With r²SCAN, we obtain for La2InSi (space group #38) a stiffness matrix element C11 of 113 GPa, a stiffness matrix element C12 of 44.1 GPa, a stiffness matrix element C13 of 37.4 GPa, a stiffness matrix element C22 of 94.3 GPa, a stiffness matrix element C23 of 35.0 GPa and a stiffness matrix element C33 of 73.0 GPa. Calculations on MnCo2Zn (space group #123) with r²SCAN yield a max. atomic-sphere spin moment m_s of 2.94 Bohr magnetons.